Simulation summary

r2SCAN+U run on SrMnTeO₆ (#149) finished: vibrational entropy (50 K) = 10.8 J/(mol K), vibrational entropy (100 K) = 40.5 J/(mol K), vibrational entropy (200 K) = 103.5 J/(mol K), vibrational entropy (298 K) = 161.1 J/(mol K), vibrational entropy (600 K) = 291.6 J/(mol K), vibrational entropy (1000 K) = 399.6 J/(mol K)
r2SCAN run on lanthanum copper indium sulfide (La₂CuInS₅) (#62) finished: vibrational entropy (50 K) = 34.2 J/(mol K), vibrational entropy (100 K) = 102.6 J/(mol K), vibrational entropy (200 K) = 218.7 J/(mol K), vibrational entropy (298 K) = 299.7 J/(mol K), vibrational entropy (600 K) = 450.9 J/(mol K), vibrational entropy (1000 K) = 564.3 J/(mol K)
r2SCAN+rVV10 run on Zn₃(AsO₄)₂·8H₂O (#12) finished: vibrational entropy (50 K) = 30 J/(mol K), vibrational entropy (100 K) = 118 J/(mol K), vibrational entropy (200 K) = 314 J/(mol K), vibrational entropy (298 K) = 488 J/(mol K), vibrational entropy (600 K) = 895 J/(mol K), vibrational entropy (1000 K) = 1258 J/(mol K)
r2SCAN+U run on LaMo3(BO3)4 (R32) finished: vibrational entropy (50 K) = 22 J/(mol K), vibrational entropy (100 K) = 80 J/(mol K), vibrational entropy (200 K) = 210 J/(mol K), vibrational entropy (298 K) = 322 J/(mol K), vibrational entropy (600 K) = 582 J/(mol K), vibrational entropy (1000 K) = 812 J/(mol K)
r2SCAN+U run on BaInCrF6 (P3m1) finished: vibrational entropy (50 K) = 38.7 J/(mol K), vibrational entropy (100 K) = 101.7 J/(mol K), vibrational entropy (200 K) = 204.3 J/(mol K), vibrational entropy (298 K) = 278.1 J/(mol K), vibrational entropy (600 K) = 423.9 J/(mol K), vibrational entropy (1000 K) = 535.5 J/(mol K)
r2SCAN+rVV10 run on Cu₂HgSiTe₂Se₂ (#5) finished: vibrational entropy (50 K) = 58.4 J/(mol K), vibrational entropy (100 K) = 136.0 J/(mol K), vibrational entropy (200 K) = 246.4 J/(mol K), vibrational entropy (298 K) = 320.0 J/(mol K), vibrational entropy (600 K) = 455.2 J/(mol K), vibrational entropy (1000 K) = 556.0 J/(mol K)
r2SCAN run on lithium calcium vanadium oxide (LiCaVO₄) (#63) finished: vibrational entropy (50 K) = 6.3 J/(mol K), vibrational entropy (100 K) = 28.7 J/(mol K), vibrational entropy (200 K) = 83.3 J/(mol K), vibrational entropy (298 K) = 130.2 J/(mol K), vibrational entropy (600 K) = 232.4 J/(mol K), vibrational entropy (1000 K) = 316.4 J/(mol K)
r2SCAN+rVV10 run on Bi2SeS2 (R-3m) finished: vibrational entropy (50 K) = 36.5 J/(mol K), vibrational entropy (100 K) = 87.5 J/(mol K), vibrational entropy (200 K) = 159.5 J/(mol K), vibrational entropy (298 K) = 206.5 J/(mol K), vibrational entropy (600 K) = 291.5 J/(mol K), vibrational entropy (1000 K) = 355.0 J/(mol K)
r2SCAN run on potassium zirconium iridium oxide (K₃ZrIr₂O₉) (#194) finished: vibrational entropy (50 K) = 24 J/(mol K), vibrational entropy (100 K) = 93 J/(mol K), vibrational entropy (200 K) = 230 J/(mol K), vibrational entropy (298 K) = 340 J/(mol K), vibrational entropy (600 K) = 573 J/(mol K), vibrational entropy (1000 K) = 756 J/(mol K)
r2SCAN run on zinc scandium aluminum sulfide (ZnScAlS₄) (#74) finished: vibrational entropy (50 K) = 11.2 J/(mol K), vibrational entropy (100 K) = 46.2 J/(mol K), vibrational entropy (200 K) = 121.8 J/(mol K), vibrational entropy (298 K) = 179.9 J/(mol K), vibrational entropy (600 K) = 294.7 J/(mol K), vibrational entropy (1000 K) = 382.2 J/(mol K)
r2SCAN run on zinc tungsten nitride (ZnWN₂) (#194) finished: vibrational entropy (50 K) = 4.0 J/(mol K), vibrational entropy (100 K) = 18.8 J/(mol K), vibrational entropy (200 K) = 49.6 J/(mol K), vibrational entropy (298 K) = 76.4 J/(mol K), vibrational entropy (600 K) = 135.6 J/(mol K), vibrational entropy (1000 K) = 184.0 J/(mol K)
r2SCAN run on copper zinc manganese selenide (CuZn₂MnSe₄) (#121) finished: vibrational entropy (50 K) = 42.4 J/(mol K), vibrational entropy (100 K) = 112.8 J/(mol K), vibrational entropy (200 K) = 224.0 J/(mol K), vibrational entropy (298 K) = 297.6 J/(mol K), vibrational entropy (600 K) = 433.6 J/(mol K), vibrational entropy (1000 K) = 534.4 J/(mol K)
r2SCAN run on cesium sodium indium fluoride (Cs₂NaInF₆) (#225) finished: vibrational entropy (50 K) = 40 J/(mol K), vibrational entropy (100 K) = 116 J/(mol K), vibrational entropy (200 K) = 240 J/(mol K), vibrational entropy (298 K) = 326 J/(mol K), vibrational entropy (600 K) = 492 J/(mol K), vibrational entropy (1000 K) = 617 J/(mol K)
r2SCAN run on Ba₂Zn₂As₂O (#12) finished: vibrational entropy (50 K) = 35.7 J/(mol K), vibrational entropy (100 K) = 102.2 J/(mol K), vibrational entropy (200 K) = 200.2 J/(mol K), vibrational entropy (298 K) = 264.6 J/(mol K), vibrational entropy (600 K) = 383.6 J/(mol K), vibrational entropy (1000 K) = 471.8 J/(mol K)
r2SCAN+rVV10 run on InAlS3 (Cmc21) finished: vibrational entropy (50 K) = 14.5 J/(mol K), vibrational entropy (100 K) = 43.0 J/(mol K), vibrational entropy (200 K) = 97.5 J/(mol K), vibrational entropy (298 K) = 139.5 J/(mol K), vibrational entropy (600 K) = 221.0 J/(mol K), vibrational entropy (1000 K) = 283.5 J/(mol K)
r2SCAN run on Mn-Au-Sn compound MnAuSn (#216) finished: vibrational entropy (50 K) = 18.3 J/(mol K), vibrational entropy (100 K) = 49.5 J/(mol K), vibrational entropy (200 K) = 93.9 J/(mol K), vibrational entropy (298 K) = 122.4 J/(mol K), vibrational entropy (600 K) = 174.0 J/(mol K), vibrational entropy (1000 K) = 211.8 J/(mol K)
r2SCAN+rVV10 run on 3R-WSe₂ finished: vibrational entropy (50 K) = 8.1 J/(mol K), vibrational entropy (100 K) = 27.6 J/(mol K), vibrational entropy (200 K) = 64.8 J/(mol K), vibrational entropy (298 K) = 91.5 J/(mol K), vibrational entropy (600 K) = 141.6 J/(mol K), vibrational entropy (1000 K) = 179.4 J/(mol K) [measured: WSe2 (P63/mmc): standard entropy = 103.2 J/(mol K) (298 K, from 1460-1600 K data, uncertainty 33, vapour pressure)]
r2SCAN run on chromium rhodium telluride (CrRh₂Te₄) (#12) finished: vibrational entropy (50 K) = 32.2 J/(mol K), vibrational entropy (100 K) = 98.7 J/(mol K), vibrational entropy (200 K) = 200.2 J/(mol K), vibrational entropy (298 K) = 266.0 J/(mol K), vibrational entropy (600 K) = 385.7 J/(mol K), vibrational entropy (1000 K) = 473.9 J/(mol K)
r2SCAN+U run on Ca3Mo2O7 (Cc) finished: vibrational entropy (50 K) = 10 J/(mol K), vibrational entropy (100 K) = 49 J/(mol K), vibrational entropy (200 K) = 149 J/(mol K), vibrational entropy (298 K) = 235 J/(mol K), vibrational entropy (600 K) = 419 J/(mol K), vibrational entropy (1000 K) = 565 J/(mol K)
r2SCAN run on arsenopyrite-type RhSb₂ finished: vibrational entropy (50 K) = 9.6 J/(mol K), vibrational entropy (100 K) = 34.8 J/(mol K), vibrational entropy (200 K) = 76.2 J/(mol K), vibrational entropy (298 K) = 103.8 J/(mol K), vibrational entropy (600 K) = 154.8 J/(mol K), vibrational entropy (1000 K) = 192.6 J/(mol K)
r2SCAN run on La₂Cu₂O₂SeS (#99) finished: vibrational entropy (50 K) = 35.2 J/(mol K), vibrational entropy (100 K) = 98.4 J/(mol K), vibrational entropy (200 K) = 197.6 J/(mol K), vibrational entropy (298 K) = 266.4 J/(mol K), vibrational entropy (600 K) = 398.4 J/(mol K), vibrational entropy (1000 K) = 499.2 J/(mol K)
r2SCAN+rVV10 run on AgGaSiSe₄ (#82) finished: vibrational entropy (50 K) = 42.0 J/(mol K), vibrational entropy (100 K) = 102.2 J/(mol K), vibrational entropy (200 K) = 193.2 J/(mol K), vibrational entropy (298 K) = 254.8 J/(mol K), vibrational entropy (600 K) = 371.7 J/(mol K), vibrational entropy (1000 K) = 459.9 J/(mol K)
r2SCAN+U run on silver jarosite (AgFe₃(SO₄)₂(OH)₆) finished: vibrational entropy (50 K) = 42 J/(mol K), vibrational entropy (100 K) = 120 J/(mol K), vibrational entropy (200 K) = 278 J/(mol K), vibrational entropy (298 K) = 413 J/(mol K), vibrational entropy (600 K) = 736 J/(mol K), vibrational entropy (1000 K) = 1017 J/(mol K)
r2SCAN+U run on CrSnO(BO3) (Pnma) finished: vibrational entropy (50 K) = 7.0 J/(mol K), vibrational entropy (100 K) = 26.6 J/(mol K), vibrational entropy (200 K) = 72.1 J/(mol K), vibrational entropy (298 K) = 112.7 J/(mol K), vibrational entropy (600 K) = 207.9 J/(mol K), vibrational entropy (1000 K) = 289.1 J/(mol K)
r2SCAN run on CaPtO3 (Cmcm) finished: vibrational entropy (50 K) = 4.0 J/(mol K), vibrational entropy (100 K) = 18.5 J/(mol K), vibrational entropy (200 K) = 55.0 J/(mol K), vibrational entropy (298 K) = 88.5 J/(mol K), vibrational entropy (600 K) = 163.0 J/(mol K), vibrational entropy (1000 K) = 223.5 J/(mol K)
r2SCAN+rVV10 run on Li(NH₃)B₃H₈ (#9) finished: vibrational entropy (50 K) = 21 J/(mol K), vibrational entropy (100 K) = 58 J/(mol K), vibrational entropy (200 K) = 120 J/(mol K), vibrational entropy (298 K) = 174 J/(mol K), vibrational entropy (600 K) = 314 J/(mol K), vibrational entropy (1000 K) = 453 J/(mol K)
r2SCAN+rVV10 run on ScSbTe₃ (#62) finished: vibrational entropy (50 K) = 42.0 J/(mol K), vibrational entropy (100 K) = 97.5 J/(mol K), vibrational entropy (200 K) = 172.5 J/(mol K), vibrational entropy (298 K) = 220.0 J/(mol K), vibrational entropy (600 K) = 305.5 J/(mol K), vibrational entropy (1000 K) = 369.0 J/(mol K)
r2SCAN run on Sc₂O₂S (#164) finished: vibrational entropy (50 K) = 2.5 J/(mol K), vibrational entropy (100 K) = 16.0 J/(mol K), vibrational entropy (200 K) = 56.0 J/(mol K), vibrational entropy (298 K) = 92.0 J/(mol K), vibrational entropy (600 K) = 169.0 J/(mol K), vibrational entropy (1000 K) = 230.5 J/(mol K) [measured: Sc2O2S (hexagonal, P63/mmc): standard entropy = 90.8 J/(mol K) (298 K)]
r2SCAN run on SrTeO₃ (#14) finished: vibrational entropy (50 K) = 14.0 J/(mol K), vibrational entropy (100 K) = 44.0 J/(mol K), vibrational entropy (200 K) = 95.0 J/(mol K), vibrational entropy (298 K) = 133.0 J/(mol K), vibrational entropy (600 K) = 210.0 J/(mol K), vibrational entropy (1000 K) = 271.5 J/(mol K)
r2SCAN run on Cs₂SiF₆ (#225) finished: vibrational entropy (50 K) = 49.5 J/(mol K), vibrational entropy (100 K) = 108.9 J/(mol K), vibrational entropy (200 K) = 197.1 J/(mol K), vibrational entropy (298 K) = 262.8 J/(mol K), vibrational entropy (600 K) = 401.4 J/(mol K), vibrational entropy (1000 K) = 511.2 J/(mol K)
r2SCAN run on calcium niobium oxide (Ca₂Nb₂O₇) (#12) finished: vibrational entropy (50 K) = 16 J/(mol K), vibrational entropy (100 K) = 58 J/(mol K), vibrational entropy (200 K) = 151 J/(mol K), vibrational entropy (298 K) = 227 J/(mol K), vibrational entropy (600 K) = 390 J/(mol K), vibrational entropy (1000 K) = 524 J/(mol K) [measured: Ca2Nb2O7 (phase not stated): standard entropy = 212.4 J/(mol K) (298.15 K, low-temperature heat capacity)]
r2SCAN run on LiLuSiO4 (Pnma) finished: vibrational entropy (50 K) = 8.4 J/(mol K), vibrational entropy (100 K) = 31.5 J/(mol K), vibrational entropy (200 K) = 82.6 J/(mol K), vibrational entropy (298 K) = 126.7 J/(mol K), vibrational entropy (600 K) = 226.1 J/(mol K), vibrational entropy (1000 K) = 309.4 J/(mol K)